Simulation summary

r²SCAN gives Zr$_{4}$CN$_{3}$ (P$\bar{3}$m1) a magnetization M of 0.00 Bohr magnetons per atom. r²SCAN predicts that In$_{5}$SnSb$_{3}$Te (P1) has a bulk elastic modulus of 40 GPa. r²SCAN gives the aluminum titanium nitride AlTiN (P$\bar{3}$m1) (remark: the magnetic order is undecided) a largest local moment of 0.19 μB, a saturation magnetization of 0.15 T, a spin polarization ratio at the Fermi energy (absolute value) of 34 % and a min(E$_{non}$-FM) − E$_{FM}$ of 2 meV per magnetic atom. As measured, unstrained Ne (solid, Fm-3m) has a band gap of 21.4 eV (single crystal). r²SCAN+D3(BJ) gives Ne (Im-3m) (+3% biaxial strain in the (001) plane, other dimensions held) a computed min. direct gap of 13.12 eV. PET-MAD-S 1.6 (machine-learned potential) gives Al$_{5}$BN$_{5}$P (Cm) a minimum optical phonon frequency ω$_{min}$ at the Γ point (imaginary modes negative) of -321.7 cm-1. r²SCAN+rVV10 shifted to the HSE06 gap gives Rb2Li2ThSe4 (C2/m) a long-wavelength index of refraction of 2.19, a high-frequency relative permittivity of 4.79, a refractive index at 589 nm of 2.31, a Δn(λ → ∞) of 0.089, a birefringence value (Δn) at λ = 589 nm of 0.117 and an Abbe number V$_{d}$ of 12. r²SCAN predicts that In$_{5}$SnBiSb$_{2}$Te (P1) has a formation energy per atom of -0.20 eV per atom. r²SCAN predicts that Ti5In2Bi (I4/mmm) has an avg. Bader vol. (Ti) of 14.7 Å^3, an avg. Bader vol. (In) of 24.4 Å^3 and an avg. Bader vol. (Bi) of 29.6 Å^3.